Computed values

At the PET-OMAD-S (machine-learned potential) level, MoRu11 in R32 shows a unit cell volume (hexagonal axes, Z = 3) of 484.7 Å³.

At the SCAN level, hafnium nickel tin half-Heusler shows a unit cell volume of 219.7 Å³ and a number of atoms in the cell of 12.

At the MACE-MPA-0 (machine-learned potential) level, Ni2AuAg in Pmm2 shows a unit cell volume of 58.65 Å³ and a number of atoms in the cell of 4.

According to r²SCAN+rVV10, wurtzite HgS in P63mc has a unit cell volume of 102.5 Å³, a number of formula units Z of 2 and a volume per atom of 25.62 Å³.

At the B1WC level, Ca2CdTeO6 in R3 shows a unit cell volume (hexagonal axes, 30 atoms) of 389.6 Å³.

At the r2SCAN level, Cs2NaCaF5 in Pmmm shows a unit cell volume (9 atoms) of 178.5 Å³ and a volume per atom of 19.83 Å³.

At the PET-OMAD-S (machine-learned potential) level, HfTiWN3 in P3m1 shows a unit cell volume of 61.38 Å³, a number of atoms in the cell of 6 and a volume per atom of 10.23 Å³.

According to r2SCAN, LaNbPt2Sn2 in Pmn21 has a unit cell volume (12 atoms) of 281.5 Å³ and a volume per atom of 23.46 Å³.